[DFT (r2SCAN)] Ba3GeO5 (P4/ncc), (001) face, terminated by a half-occupied layer of Ba, with O beneath: perpendicular relaxation of the outermost barium atoms away from the slab's central plane = -0.30 Å